DFT results

Pb6Zn4Se4TeS5 (Pm) was studied in PET-MAD-S 1.6 (machine-learned potential), where its G_H equals 20.15 GPa, its aggregate Young's modulus Y (VRH) equals 52.45 GPa, its VRH Poisson's ratio equals 0.301, its longitudinal sound speed in the polycrystalline material equals 3.269 km s⁻¹, its transverse acoustic velocity v_T in polycrystalline form equals 1.744 km s⁻¹ and its Debye temperature from elastic wave velocities equals 194.7 K. Within WC, RbKTe (F4̄3m, #216) is found to have a G_H of 6.19 GPa, an aggregate Young's modulus Y (VRH) of 16.15 GPa, a c11 of 23.56 GPa, a c12 of 8.78 GPa and a c44 of 5.50 GPa. MgTaVO2F8 (Cm) was studied in PET-OMat-S+D3(BJ) (machine-learned potential), where its G_H equals 12.38 GPa, its aggregate Young's modulus Y (VRH) equals 32.18 GPa and its VRH Poisson's ratio equals 0.300. Within BLYP+D3, MgCd2ZnO4 (Cmmm) is found to have a G_H of 44.84 GPa, an aggregate Young's modulus Y (VRH) of 118.0 GPa, a VRH Poisson's ratio of 0.316, a longitudinal sound speed in the polycrystalline material of 5.140 km s⁻¹, a transverse acoustic velocity v_T in polycrystalline form of 2.667 km s⁻¹ and a Debye temperature from elastic wave velocities of 383.3 K. Within r²SCAN, BiTlKH (P3m1, #156) (lattice fixed to that of KInBiH) is found to have a G_H of 11.06 GPa, an aggregate Young's modulus Y (VRH) of 28.17 GPa, a c11 of 54.31 GPa, a c12 of 23.90 GPa, a c13 of 11.20 GPa and a c33 of 18.64 GPa. Within PET-OMat-S+D3(BJ) (machine-learned potential), TiMg₂SiN₄ (Pmn2₁, #31) is found to have a G_H of 73.19 GPa, an aggregate Young's modulus Y (VRH) of 190.4 GPa, a VRH Poisson's ratio of 0.301, a longitudinal sound speed in the polycrystalline material of 8.850 km s⁻¹, a transverse acoustic velocity v_T in polycrystalline form of 4.724 km s⁻¹ and a Debye temperature from elastic wave velocities of 697.5 K. Within GGA-PBEsol, AgLuOSe (P4/nmm, #129) is found to have a G_H of 38.76 GPa, an aggregate Young's modulus Y (VRH) of 101.7 GPa, a c11 of 166.3 GPa, a c12 of 79.39 GPa and a c13 of 55.57 GPa. InAlGa3PAs4 (Cm) was studied in PET-OMAD-S (machine-learned potential), where its G_H equals 34.34 GPa, its aggregate Young's modulus Y (VRH) equals 87.49 GPa, its highest Γ-point phonon frequency of the simulation cell equals 401.6 cm-1, its ΔH_mix relative to InAl₄PAs₄ (Cm) and InGa₄PAs₄ (Cm) equals -1.987 meV/atom, its VRH Poisson's ratio equals 0.274 and its Vickers hardness (empirical model) equals 5.186 GPa. Within PET-MAD-S 1.6 (machine-learned potential), PtRhScLi (F4̄3m, #216) (lattice fixed to that of MgScRhPt) is found to have a G_H of 35.14 GPa, an aggregate Young's modulus Y (VRH) of 92.91 GPa, a c11 of 117.4 GPa, a c12 of 71.80 GPa, a c44 of 46.99 GPa and a VRH Poisson's ratio of 0.322. Within MACE-MPA-0 (machine-learned potential), ordered AgGe₀.₅Sn₀.₅ (P4/mmm, #123) is found to have a G_H of 7.71 GPa, an aggregate Young's modulus Y (VRH) of 22.19 GPa, a c11 of 71.46 GPa, a c12 of 57.80 GPa, a c13 of 53.03 GPa and a c33 of 76.33 GPa. Within PET-MAD-S 1.6+D3(BJ) (machine-learned potential), In₄AsPBi₂ (I4̄, #82) is found to have a G_H of 22.64 GPa, an aggregate Young's modulus Y (VRH) of 58.90 GPa, a highest Γ-point phonon frequency of the simulation cell of 297.6 cm-1, a ΔH_mix relative to In₂AsBi (I4̄2d) and In₂PBi (I4̄2d) of 0.027 meV/atom, a VRH Poisson's ratio of 0.301 and a longitudinal sound speed in the polycrystalline material of 3.506 km s⁻¹. In₂TiLa₅N₂ (I4/mmm, #139) was studied in SevenNet-0 (machine-learned potential), where its G_H equals 23.96 GPa, its aggregate Young's modulus Y (VRH) equals 64.40 GPa, its c11 equals 92.26 GPa, its c12 equals 56.08 GPa, its c13 equals 50.52 GPa and its c33 equals 123.9 GPa. Within SevenNet-0 (machine-learned potential), PbSiOSe2 (P212121) is found to have a G_H of 10.05 GPa, an aggregate Young's modulus Y (VRH) of 26.57 GPa, a VRH Poisson's ratio of 0.322, a longitudinal sound speed in the polycrystalline material of 2.699 km s⁻¹, a transverse acoustic velocity v_T in polycrystalline form of 1.383 km s⁻¹ and a Debye temperature from elastic wave velocities of 156.0 K. Zr₂Y₂S₇ (Fd3̄m, #227) was studied in r²SCAN, where its G_H equals 30.89 GPa, its aggregate Young's modulus Y (VRH) equals 82.47 GPa, its c11 equals 142.6 GPa, its c12 equals 53.46 GPa and its c44 equals 24.08 GPa. YbTlF₃ (Pm3̄m, #221) was studied in SevenNet-l3i5 (machine-learned potential), where its G_H equals 29.50 GPa, its aggregate Young's modulus Y (VRH) equals 75.24 GPa, its c11 equals 119.5 GPa, its c12 equals 23.87 GPa, its c44 equals 21.14 GPa and its VRH Poisson's ratio equals 0.275. Within MACE-MPA-0 (machine-learned potential), WRu3NiSi5 (P4mm) is found to have a G_H of 73.68 GPa, an aggregate Young's modulus Y (VRH) of 202.1 GPa, a c11 of 368.4 GPa, a c12 of 198.7 GPa, a c13 of 197.8 GPa and a c33 of 442.5 GPa. Within MACE-MPA-0 (machine-learned potential), K₆B₂AsP₃ (P1, #1) is found to have a G_H of 8.71 GPa, an aggregate Young's modulus Y (VRH) of 22.67 GPa, a highest Γ-point phonon frequency of the simulation cell of 1077 cm-1, a ΔH_mix relative to K₃BP₂ (C2/c) and K₃BAs₂ (C2/c) of -2.057 meV/atom, a VRH Poisson's ratio of 0.302 and a longitudinal sound speed in the polycrystalline material of 3.933 km s⁻¹. Co4MnFe3 (Im-3m) was studied in MEAM (force field), where its G_H equals 73.93 GPa, its aggregate Young's modulus Y (VRH) equals 198.2 GPa, its highest Γ-point phonon frequency of the simulation cell equals 306.9 cm-1, its ΔH_mix relative to CoFe (Pm3̄m) and CoMn (Pm3̄m) equals -7.166 meV/atom, its VRH Poisson's ratio equals 0.341 and its longitudinal sound speed in the polycrystalline material equals 6.107 km s⁻¹.